First-principles data

Formula; Symmetry; Case; Method; Result
CaMg3Ta2N6; C2/m; -; DFT (r2SCAN); volume 11.3 Å³ per atom
germanium(II) selenide; F-43m; 2 GPa; DFT (LDA); "density of states within about 0.2 eV of the Fermi level 0.314 states/eV per atom; mean Fermi velocity 5.217 10⁵ m/s; enthalpy relative to the rocksalt structure 463.2 meV/atom"
Ca2CoSn8; P4/mmm; -; DFT (r2SCAN); bulk modulus 52 GPa
BI3; P63/m; at 2 GPa; HSE06+D3; change in volume -22.43 %